Simulation summary

Formula & Space group & System & Theory & Remark & Result \\
\hline
Zr2Ir2NiCuAl2 & P-4m2 & neutral Ir-on-Al antisite, 32-atom cell & r2SCAN+rVV10 & - & D(E) averaged from about 0.4 eV below to about 0.4 eV above EF 0.549 states/eV per atom \\
Cu1 Ir1 Nb1 Ru1 & Pmmm & - & GGA-PBEsol & - & D(E) averaged from about 0.4 eV below to about 0.4 eV above EF 0.751 states/eV per atom \\
Nb1 Rh2 Ta5 & P4̄m2 & neutral missing Ta atom (v_Ta) (site 2 of 2), supercell of 32 atoms & HSE06 hybrid DFT & - & D(E) averaged from about 0.4 eV below to about 0.4 eV above EF 0.526 states/eV per atom \\
PdPtSb2 & P-3m1 & Sn substituting for Sb, 1 in 18 & r2SCAN meta-GGA & - & D(E) averaged from about 0.4 eV below to about 0.4 eV above EF 0.482 states/eV per atom \\
Ag1 Ir1 Ni2 O6 & R3 & F at the O position (F_O) (4-fold site), sublattice concentration 1/24 & GGA-PBEsol & doubtful & D(E) averaged from about 0.4 eV below to about 0.4 eV above EF 0.691 states/eV per atom; spin polarization ratio near the Fermi energy -12.12 %; total magnetization of the cell 4.1 μ_B; largest local magnetic moment (spin contribution) 1.165 μ_B \\
Al1 Au1 Hf1 & P6̄m2 & - & SCAN & doubtful & D(E) averaged from about 0.4 eV below to about 0.4 eV above EF 0.464 states/eV per atom \\
Cu2 O3 Sr1 & Cmmm & - & MN12-L & - & D(E) averaged from about 0.4 eV below to about 0.4 eV above EF 0.295 states/eV per atom \\
C1 Mo1 N1 Ti1 & P3̄m1 & - & DFT-LDA & - & D(E) averaged from about 0.4 eV below to about 0.4 eV above EF 0.511 states/eV per atom \\